DFT results

| compound | symmetry | functional | result |
|---|---|---|---|
| orthorhombic Sr3InGaSn2 | Imm2 | r²SCAN | occupation n_5s per In atom 1.2; indium 5s band centre (filled states only, Fermi level at zero) -6.10 eV; occupation n_5p per In atom 2.6; indium 5p band centre (filled states only, Fermi level at zero) -2.52 eV; occupation n_4s per Ga atom 1.2; gallium 4s band centre (filled states only, Fermi level at zero) -6.73 eV |
| tetragonal ordered Hg0.4Cd0.6Se0.2S0.8 | I-4m2 | HSE06 + spin-orbit coupling | intrinsic carrier concentration n_i at T = 600 K 1.3e+15 cm^-3; intrinsic carrier concentration n_i at T = 900 K 6.4e+16 cm^-3 |